DFT results

Q: What does DFT-r2SCAN give for CsIr12Sc4Sn2Zn2 (space group P4/mmm, #123)?
A: The volume of the unit cell (21 atoms) is 380.3 Å³.

Task: estimate the DFT-PBEsol result for AgBaHfNaSe4 (space group I-4, #82).
Answer: unit cell volume 449.0 Å³, number of formula units Z 2 and volume per atom 28.06 Å³

Q: What does DFT (LDA) give for Ge (space group P43212)?
A: The cell volume is 243.1 Å³ and the number of atoms in the cell is 12.

Task: estimate the DFT-PBEsol result for As2La2SSc4 (space group Cm, #8).
Answer: unit cell volume (Z = 2) 415.1 Å³

Task: estimate the r2SCAN+rVV10 result for O8W2Zr (space group P-3m1, #164).
Answer: cell volume 166.3 Å³, number of formula units Z 1 and volume per atom 15.12 Å³

Task: estimate the DFT-r2SCAN result for ZnAl4 (space group R-3m).
Answer: conventional cell volume (hexagonal axes) 235.1 Å³ and number of atoms in the cell 15

Task: estimate the DFT-r2SCAN result for ScHfZr2 (space group R3m).
Answer: cell volume (hexagonal axes, Z = 3) 281.9 Å³

Task: estimate the DFT-PBEsol result for MnIn2 (space group P4/mmm).
Answer: cell volume V (Z = 1) 61.02 Å³

Task: estimate the vdW-DF-cx result for C2CoLu (space group Amm2, #38).
Answer: cell volume V (Z = 2) 89.04 Å³

Q: What does r2SCAN+U give for CaV2O4 (space group Fddd)?
A: The conventional cell volume (56 atoms) is 672.6 Å³ and the volume per atom is 12.01 Å³.

Q: What does DFT-PBE give for BaHfO6SrZr (space group I-4, #82)?
A: The unit cell volume is 289.8 Å³ and the number of atoms in the cell is 20.

Task: estimate the DFT-PBEsol result for LiAlTe2 (space group I-42d).
Answer: cell volume 471.3 Å³ and number of formula units Z 4